DFT results

formula  symmetry  method  result
ScHBrI  R3m  rVV10  unit cell volume (hexagonal axes, Z = 3) 262.4 Å³
Au₂Ta₂C  P3̄m1  r²SCAN  unit cell volume 77.35 Å³; number of atoms in the cell 5
HgCs₂F₄  I4/mmm  r²SCAN  volume of the unit cell (14 atoms) 313.0 Å³; volume per atom 22.36 Å³
Ag₃Co₃Sb₄  C2/m  r2SCAN+rVV10  volume of the conventional unit cell (Z = 14) 2484 Å³
W₂ZrN₄  P3̄m1  r²SCAN  unit cell volume 81.27 Å³; number of formula units Z 1
AgAl₃  Pm3̄m  EAM (force field)  unit cell volume 66.79 Å³; number of formula units Z 1
AlB2-type TiB2  P6/mmm  r2SCANh  unit-cell volume (3 atoms) 25.35 Å³
Co₂Ta₃  I4/mmm  MACE-MPA-0 (machine-learned potential)  unit-cell volume 151.2 Å³; number of formula units Z 2
Ti₃TaGe₂  I4mm  PET-OMAD-S (machine-learned potential)  cell volume (12 atoms) 189.6 Å³
GaBiTe₂  R3m  r2SCAN+rVV10  volume of the conventional unit cell (hexagonal axes) 391.9 Å³; number of formula units Z 3; volume per atom 32.66 Å³
V₅C₆  Cmmm  PET-OMat-S (machine-learned potential)  volume of the unit cell (Z = 2) 188.0 Å³; volume per atom 8.546 Å³
SiS  Cmcm  r2SCAN+rVV10  unit cell volume (Z = 4) 177.4 Å³; volume per atom 22.18 Å³